First-principles data

| Crystal | Symmetry | Theory | Result |
|---|---|---|---|
| C4H16I4N2O2Pb | P2_1/c, #14 | r²SCAN+rVV10 | 2p orbital population per N atom (occupied states) 3.9; occupied N 2p band center relative to the valence band maximum -8.74 eV; 1s orbital population per H atom (occupied states) 0.6; occupied H 1s band center relative to the valence band maximum -7.02 eV; 6s orbital population per Pb atom (occupied states) 2.0; occupied Pb 6s band center relative to the valence band maximum -7.10 eV |
| BaPdPtSb2 | I4/mmm, #139 | r²SCAN+rVV10 | 5s orbital population per Sb atom (occupied states) 1.7; centre of gravity of the occupied Sb 5s states with respect to the Fermi energy -9.67 eV; 5p orbital population per Sb atom (occupied states) 3.7; centre of gravity of the occupied Sb 5p states with respect to the Fermi energy -3.45 eV |
| Mn4Ir2GaSi | P-4m2 | r²SCAN | 3d orbital population per Mn atom (occupied states) 5.6; centre of gravity of the occupied Mn 3d states with respect to the Fermi energy -3.23 eV; 5d orbital population per Ir atom (occupied states) 8.1; centre of gravity of the occupied Ir 5d states with respect to the Fermi energy -3.57 eV; 4s orbital population per Ga atom (occupied states) 1.3; centre of gravity of the occupied Ga 4s states with respect to the Fermi energy -7.83 eV |
| CrNiB | C2/m, #12 | r²SCAN | 3d orbital population per Cr atom (occupied states) 5.1; centre of gravity of the occupied Cr 3d states with respect to the Fermi energy -2.46 eV; 3d orbital population per Ni atom (occupied states) 8.8; centre of gravity of the occupied Ni 3d states with respect to the Fermi energy -2.46 eV; 2p orbital population per B atom (occupied states) 2.7; centre of gravity of the occupied B 2p states with respect to the Fermi energy -4.74 eV |
| MnCo3Ga4 | P4/mmm | r²SCAN | 3d orbital population per Mn atom (occupied states) 5.8; centre of gravity of the occupied Mn 3d states with respect to the Fermi energy -2.54 eV; 3d orbital population per Co atom (occupied states) 8.0; centre of gravity of the occupied Co 3d states with respect to the Fermi energy -1.84 eV; 4s orbital population per Ga atom (occupied states) 1.1; centre of gravity of the occupied Ga 4s states with respect to the Fermi energy -7.74 eV |
| La2Pt4InSi3 | P-4m2, #115 | r²SCAN | 5s orbital population per In atom (occupied states) 1.1; centre of gravity of the occupied In 5s states with respect to the Fermi energy -6.28 eV; 5p orbital population per In atom (occupied states) 2.0; centre of gravity of the occupied In 5p states with respect to the Fermi energy -3.64 eV; 3p orbital population per Si atom (occupied states) 2.8; centre of gravity of the occupied Si 3p states with respect to the Fermi energy -3.85 eV |
| Ca2Co3As4 | P-4m2, #115 | r²SCAN | 3d orbital population per Co atom (occupied states) 8.0; centre of gravity of the occupied Co 3d states with respect to the Fermi energy -1.89 eV; 4s orbital population per As atom (occupied states) 1.7; centre of gravity of the occupied As 4s states with respect to the Fermi energy -11.63 eV; 4p orbital population per As atom (occupied states) 3.9; centre of gravity of the occupied As 4p states with respect to the Fermi energy -3.85 eV |
| SrRh(PO4)2 | C2/m | r²SCAN | 4d orbital population per Rh atom (occupied states) 6.9; occupied Rh 4d band center relative to the valence band maximum -3.20 eV; 3p orbital population per P atom (occupied states) 1.0; occupied P 3p band center relative to the valence band maximum -5.83 eV; 2p orbital population per O atom (occupied states) 5.0; occupied O 2p band center relative to the valence band maximum -3.75 eV |